Calculations on AlBCu2S4 (I-4, No. 82) (+1.6% biaxial (001) strain at constant perpendicular cell length) with SevenNet-0 (machine-learned potential) yield a lowest q = 0 optical phonon frequency ν_opt (minus sign if imaginary) of 81.53 cm⁻¹.
Calculations on KCuThS3 (Cmcm) with r²SCAN yield an energy above the ground-state hull of 0.0 meV atom⁻¹, an atomisation energy per atom of 4.95 eV per atom, a mass density of 4.75 g/cm³ and a ΔHf (incl. SOC) of -1.691 eV per atom.
With r²SCAN, we obtain for the Ba-Pd-Pt-Ga compound BaPdPtGa (R3m, No. 160) a reflectivity (450 nm) of 43 %, a reflectivity (550 nm) of 47 %, a reflectivity (633 nm) of 53 % and a reflectivity (650 nm) of 54 %.
Calculations on V6MnGa (Pm-3) with r²SCAN yield an absorptive part of the interband relative permittivity at 0.5 eV of 107, an absorptive part of the interband relative permittivity at 0.75 eV of 90, an absorptive part of the interband relative permittivity at 1 eV of 69, an absorptive part of the interband relative permittivity at 1.25 eV of 56, an absorptive part of the interband relative permittivity at 1.5 eV of 44 and an absorptive part of the interband relative permittivity at 2 eV of 29.